Simulation summary

| Compound | Method | Remark | Total magnetic moment [μB per formula unit] |
|---|---|---|---|
| orthorhombic perovskite ScNdO3 | DFT-r2SCAN | 4f moments left out | 0.00 |